Simulation summary

DFT-r2SCAN gives Cs2SnAs2O6 [No. 164] (at 300 K) a median velocity of phonons carrying heat along the worst-conducting direction of 1.1 km/s and a median τph (heat carriers, lowest-κ direction) of 6.5 ps.
DFT-r2SCAN predicts that BaNb2O6 (barium metaniobate) [No. 12] (at 600 K) has a median velocity of phonons carrying heat along the worst-conducting direction of 1.6 km/s and a median τph (heat carriers, lowest-κ direction) of 3.2 ps.
DFT-r2SCAN predicts that CdAl4P4Se [No. 160] (at 600 K) has a median phonon group velocity (heat-carrying modes, κ_max direction) of 2.5 km/s and a median τph (heat carriers, highest-κ direction) of 5.5 ps.
r2SCAN+rVV10 predicts that In4Se3S [No. 186] (at 300 K) has a median velocity of phonons carrying heat along the worst-conducting direction of 1.1 km/s and a median τph (heat carriers, lowest-κ direction) of 84 ps.
DFT-r2SCAN gives berlinite (aluminum phosphate) (at 300 K) a thermal-conductivity-weighted median phonon group velocity of 2.9 km/s.
r2SCAN+rVV10 predicts that InTe (indium monotelluride) [No. 160] (at 300 K) has a median velocity of phonons carrying heat along the worst-conducting direction of 0.73 km/s and a median τph (heat carriers, lowest-κ direction) of 73 ps.
r2SCAN+rVV10 gives grumiplucite (Bi2HgS4) [No. 12] (at 300 K) a median phonon group velocity (heat-carrying modes, κ_max direction) of 1.2 km/s and a median τph (heat carriers, highest-κ direction) of 13 ps.
r2SCAN+rVV10 gives BaAgAuSnSe4 [No. 5] (at 300 K) a median phonon group velocity (heat-carrying modes, κ_max direction) of 1.1 km/s and a median τph (heat carriers, highest-κ direction) of 12 ps.